First-principles data

gamma-CsPbI₃ (Pnma) was studied in DFT (PBE), where its conventional cell volume (Z = 4) equals 969.4 Å³.
Within r2SCAN+U, triclinic Mg₄FeO₅ (P1̄) is found to have a cell volume V of 94.90 Å³ and a number of formula units Z of 1.
Within r2SCAN+rVV10, rhombohedral ordered Ge₀.₅Sn₀.₅C (R3m) is found to have a volume of the unit cell (hexagonal axes, 12 atoms) of 165.5 Å³.
Within SevenNet-0 (machine-learned potential), hexagonal CrS (P6₃/mmc) (remark: not the ground state) is found to have a volume of the unit cell (Z = 2) of 58.38 Å³.
tetragonal BaAu₂Se₂ (I4/mmm) was studied in DFT (PBE), where its unit cell volume (10 atoms) equals 249.3 Å³.
Within PBE+D3(BJ), ScOBiS2 (P4/nmm) is found to have a unit cell volume of 197.9 Å³ and a number of atoms in the cell of 10.
monoclinic CsK₂TlCl₄ (P2/m) was studied in PET-OMat-S (machine-learned potential), where its conventional cell volume equals 287.0 Å³ and its number of atoms in the cell equals 8.
Within r2SCAN meta-GGA, MnSO4 (Cmcm) is found to have a unit cell volume (Z = 4) of 289.2 Å³.
Within r2SCAN meta-GGA, rhombohedral Li₂SiTeO₆ (R3) is found to have a unit cell volume (hexagonal axes) of 263.7 Å³ and a number of formula units Z of 3.
monoclinic In₂GaP₂As (C2) was studied in r2SCAN meta-GGA, where its conventional cell volume (Z = 4) equals 590.9 Å³ and its volume per atom equals 24.62 Å³.
Within r2SCAN meta-GGA, rhombohedral SrAg₄Bi₂ (R3̄m) is found to have a unit cell volume (hexagonal axes, 21 atoms) of 518.5 Å³.
Within GFN1-xTB (tight binding), hexagonal ordered Si₀.₅Ge₀.₅ (P6̄m2) is found to have a unit cell volume (8 atoms) of 185.4 Å³ and a volume per atom of 23.17 Å³.
Ta4Si3 (Pnma) was studied in r2SCAN meta-GGA, where its cell volume equals 871.9 Å³ and its number of atoms in the cell equals 56.
Within DFT (PBEsol), tetragonal CdSO₄ (I4̄) is found to have a cell volume (12 atoms) of 213.1 Å³.
Within DFT (PBEsol), trigonal Na₂Mg₂Si₂O₇ (P3̄1m) is found to have a unit cell volume (13 atoms) of 139.7 Å³.
Within CHGNet 0.3.0 (machine-learned potential), cubic La₂RuMnO₆ (Fm3̄m) is found to have a unit cell volume of 515.8 Å³, a number of atoms in the cell of 40 and a volume per atom of 12.89 Å³.
monoclinic Ca₃La₃Rh₃PdPt₂ (C2) was studied in PET-OMat-S (machine-learned potential), where its cell volume V equals 570.0 Å³ and its number of formula units Z equals 2.
Within r2SCAN meta-GGA, TaVI6 (Fdd2) is found to have a volume of the conventional unit cell (64 atoms) of 2593 Å³.
Within r2SCAN+D3(BJ), triclinic C₁₄H₁₄N₄O₆ (P1̄) is found to have a unit cell volume (Z = 1) of 329.4 Å³ and a volume per atom of 8.670 Å³.
Within HSE06 hybrid DFT, cubic MgIn₃ (Pm3̄m) is found to have a cell volume V of 97.14 Å³ and a number of atoms in the cell of 4.
rhombohedral PbGe₈C (R3m) was studied in r2SCAN meta-GGA, where its cell volume V (hexagonal axes) equals 667.8 Å³ and its number of formula units Z equals 3.
trigonal Y₃AsS₂ (P3̄m1) was studied in DFT (PBEsol), where its cell volume (6 atoms) equals 128.9 Å³.
Within r2SCAN meta-GGA, tetragonal Mg₂Cd₃ZnS₆ (P4̄m2) is found to have a unit cell volume of 281.0 Å³, a number of atoms in the cell of 12 and a volume per atom of 23.42 Å³.
rock-salt SnTe was studied in r2SCAN meta-GGA, where its cell volume equals 257.8 Å³ and its number of formula units Z equals 4.
Within DFT (PBEsol), In5Zr8N11 (R-3m) is found to have a volume of the conventional unit cell (hexagonal axes, Z = 3) of 1071 Å³.
orthorhombic SrCaPd₂P₂ (Pmm2) was studied in vdW-DF2, where its unit-cell volume equals 136.6 Å³ and its number of formula units Z equals 1.
Within r2SCAN meta-GGA, L12 HfRh₃ is found to have a volume of the conventional unit cell (4 atoms) of 60.04 Å³.
TiMo2NbO8 (Immm) was studied in CHGNet 0.3.0 (machine-learned potential) (remark: doubtful: it relaxed to a cell whose proportions differ from the given one's by over 8%), where its cell volume V (24 atoms) equals 287.2 Å³.
tetragonal ZrNiIn₅ (P4/mmm) was studied in r2SCAN meta-GGA, where its cell volume (7 atoms) equals 147.5 Å³ and its volume per atom equals 21.07 Å³.
Ti2FeCoSb2 (R3m) was studied in PET-OMat-S (machine-learned potential), where its volume of the conventional unit cell (hexagonal axes) equals 311.0 Å³ and its number of formula units Z equals 3.
rhombohedral BaPd₂Ga (R3̄m) was studied in r2SCAN meta-GGA, where its unit cell volume (hexagonal axes) equals 283.6 Å³ and its number of formula units Z equals 3.
orthorhombic GeZr₂O₆ (C222) was studied in SevenNet-l3i5 (machine-learned potential), where its cell volume V (18 atoms) equals 415.2 Å³ and its volume per atom equals 23.07 Å³.